Compound; Symmetry; Functional; Remark; Net moment per formula unit [μB]
orthorhombic CuGeSi2Sr2; Pmm2; r2SCAN+rVV10; -; 0.00
orthorhombic NiRu2Sc2Si; Cmcm; DFT (PBEsol); -; 0.00
rhombohedral HNTh; R-3m; r2SCAN meta-GGA; -; 0.00
monoclinic Hf2OZr; Cc; r2SCAN meta-GGA; -; 0.00
tetragonal Sc2Si2Zn; P4/mbm; r2SCAN meta-GGA; -; 0.00
Ba5Sb2Te; Pnma; r2SCAN+rVV10; -; 0.00
orthorhombic CoOSSr; Pmmm; DFT (PBE); another spin order may be lower; 2.16
monoclinic Cr8O24Y7; Cm; r2SCAN meta-GGA; the magnetic order is undecided; 9.00
orthorhombic Ag2BaS4V; I222; DFT (PBEsol); -; 1.01
tetragonal Al2Co2NiPt; P-4m2; AM05; another spin order may be lower; 3.71
TlOBr; C2/m; r2SCAN+rVV10; -; 0.00
RbPtTl; P21/m; r2SCAN meta-GGA; -; 0.00